Computed values

At the r2SCAN+rVV10 level, the Bi2Ru2O7(110) [Fd-3m]/GeO2(100) [P4_2/mnm] interface shows a shortest interatomic distance across the interface of 1.85 angstrom and an interfacial dipole of -2.20 eV.
According to r2SCAN+rVV10, Im-3m Ta(100) on Pmn21 Ag3PS4(110) has a shortest interatomic distance across the interface of 2.39 angstrom and an interfacial dipole of -1.09 eV.
At the r2SCAN+rVV10 level, P-6m2 MoP(10-10) on P21 HfZrO4(001) [ferroelectric hafnia (100)] shows a shortest interatomic distance across the interface of 1.65 angstrom and an interfacial dipole of 0.959 eV.
According to r2SCAN+rVV10, the MgGeP2(001) [I-42d]/BeTe(100) [F-43m] interface, coincidence cell 2 has a shortest interatomic distance across the interface of 2.15 angstrom.
According to r2SCAN+rVV10, the Cu(100) [Fm-3m]/CoAl2O4(100) [Fd-3m] interface has a shortest interatomic distance across the interface of 1.96 angstrom and an interfacial dipole of -0.93 eV.
At the r2SCAN+rVV10 level, I-42d MgSiAs2(001) on P-4m2 AlGaAs2(001) [zincblende (100)], fit 3 shows a shortest interatomic distance across the interface of 2.36 angstrom.
According to r2SCAN+rVV10, Fm-3m PbSe(100) on Cm B4C(010) has a shortest interatomic distance across the interface of 2.01 angstrom.
At the r2SCAN+rVV10 level, the Ni(110) [Fm-3m]/GeO2(100) [P4_2/mnm] interface shows a shortest interatomic distance across the interface of 1.89 angstrom and an interfacial dipole of -2.29 eV.
According to r2SCAN+rVV10, the Au(100) [Fm-3m]/BiInO3(110) [Pna2_1] interface has a shortest interatomic distance across the interface of 2.26 angstrom and an interfacial dipole of 1.03 eV.
At the r2SCAN+rVV10 level, the SiO2(110) [I-42d]/GeSb2Te4(0001) [R-3m] interface shows a shortest interatomic distance across the interface of 2.41 angstrom and an interfacial dipole of 0.90 eV.
According to r2SCAN+rVV10, the Pd20Te7(01-12) [R-3]/NaInS2(10-14) [R-3m] interface has a shortest interatomic distance across the interface of 2.35 angstrom and an interfacial dipole of 0.39 eV.